Simulation summary

Task: estimate the r2SCAN+rVV10 result for CuSbSe3 in Cmc21.
Answer: volume-normalized absorption cross section of a small nanosphere in water (400–700 nm) 15 μm²/μm³ and volume-normalized absorption cross section of a small nanosphere in water (700–1350 nm) 9.9 μm²/μm³

Task: estimate the r2SCAN result for MgY2Zn2Cd2 in P-1.
Answer: calculated E_gap 0.0 eV

Q: What does r2SCAN give for MgPTe3 in R-3?
A: The net spin moment is 0.0 Bohr magnetons per atom.

Q: What does r2SCAN+rVV10 give for non-crystalline Al0.59Ge0.41O1.71 (remark: a learned potential made the glass)?
A: The ε∞ is 2.95 and the static dielectric constant is 8.87.

Task: estimate the r2SCAN result for Zr3Ti3NiSb2 in P-62m.
Answer: mean Zr Bader volume 17.3 Å3, mean Ti Bader volume 13.4 Å3, mean Ni Bader volume 22.4 Å3 and mean Sb Bader volume 30.5 Å3

Task: estimate the r2SCAN + spin-orbit coupling result for WC-type NbN (remark: The undoped crystal's own electrons and holes change the coefficient by 10 μV/K or more up to 10²⁰ per cm³ at 300 K, up to 10²¹ at 600 K and up to 10²¹ at 900 K, and the second set's often at heavier doping and lower temperature too. Those values hang on the overlap, and on giving electrons and holes the same relaxation time. r2SCAN can close a real gap. HSE06 gives these bands no gap).
Answer: ni(300 K) 3.6e+20 cm^-3, ni(600 K) 4.2e+20 cm^-3 and ni(900 K) 5.2e+20 cm^-3

Task: estimate the r2SCAN+rVV10 shifted to the HSE06 gap result for NaHBrCl in Cm.
Answer: refractive index at 589 nm nearly parallel to a* 1.59, refractive index nb at 589 nm 1.59 and n (λ = 589 nm, E at 3° to c) 1.90

Task: estimate the PBEsol result for GdNiIn in P-62m.
Answer: electron-phonon mass enhancement parameter λ of minority-spin carriers 0.47 and λtr (minority spin) 0.49

Q: What does r2SCAN+rVV10 give for AcOAt in P4/nmm?
A: The VB1–VB2 splitting is 0.00 eV.

Q: What does r2SCAN and HSE06 give for Gd2MoO6 in I-42m?
A: The electronic dielectric constant is 3.74, the lattice contribution to the static dielectric constant is 8.82, the refractive index is 1.93, the birefringence Δn is 0.017, the below-gap reflectance is 0.101 and the electronic dipole polarizability is 15.1 Å³ per formula unit.

Q: What does r2SCAN give for LaMnOSe2 in C2/m (for T = 300 K)?
A: The 50% quantile of the κL-weighted phonon frequency distribution is 61 cm⁻¹ and the 90% quantile of the κL-weighted phonon frequency distribution is 130 cm⁻¹.

Q: What does r2SCAN give for Ti3Ir2In3 in P-62m (remark: metallic, and in good metals electrons carry most of the heat)?
A: The Pugh's ductility index (B/G) is 2.01, the longitudinal acoustic velocity is 4.93 km s⁻¹, the speed of sound (transverse waves) is 2.69 km s⁻¹, the Debye-averaged speed of sound is 3.00 km s⁻¹, the ΘD is 343 K and the glass limit of κ_lat is 0.85 W/m-K.